DFT results

BaTe3O7 in P21/c
functional: DD-RSH-CAM with spin-orbit coupling
theoretical band gap: 5.48 eV

Ag2AuBi in Cmcm, No. 63
functional: r²SCAN
resistivity times mean free path along worst axis: 17.0 ×10⁻¹⁶ Ω m²

double perovskite strontium magnesium tungstate in I4/m, No. 87, Li-for-Mg substitution (Li_Mg), in the growth environment that most promotes this defect
functional: r2SCAN with HSE06 band edges
formation energy with Fermi level at valence band top (charge +2): -0.45 eV
formation energy with Fermi level at valence band top (charge -1): 2.06 eV

Nb2Ni6Ta5 in R-3m, No. 166
functional: r²SCAN
resistivity times mean free path along worst axis: 15.6 ×10⁻¹⁶ Ω m²

HgSeTe (38.1% Te) in P3221, No. 154, chemically disordered alloy
functional: r2SCAN+rVV10
mixing energy: 9.6 meV/atom
interaction parameter: 0.081 eV per shared site
density: 8.83 g/cm³
volume above Vegard's law: 0.7 %

GeLa2PTe2Y2 in Cmmm, No. 65, 3/3 superlattice
functional: r²SCAN
density of states within about 0.4 eV of the Fermi level: 0.297 states/eV per atom

film of tetragonal RbAgO(100) on cubic ZnSe(110)
functional: r2SCAN+rVV10
work of separation: 0.495 J/m²
shortest distance across: 1.90 Å
interface dipole: -2.56 eV

In7GaSe8 in Cm, sheet, 1 layer
functional: HSE06+D3(BJ)
remark: doubtful: it includes the strain energy of another functional's geometry
formation energy: -0.50 eV per atom